{"compound": "Sr₂ZrNbO₆", "space_group": "C2/m", "method": "r²SCAN", "root-mean-square Fermi velocity [10⁵ m/s]": 4.66, "plasma frequency along a [eV]": 3.28, "plasma frequency along b [eV]": 3.36, "plasma frequency along c [eV]": 3.14}
{"compound": "theta-copper dialuminide", "space_group": "I4/mcm", "method": "r²SCAN", "root-mean-square Fermi velocity [10⁵ m/s]": 11.34, "plasma frequency along a [eV]": 8.38, "plasma frequency along b [eV]": 8.38, "plasma frequency along c [eV]": 8.98}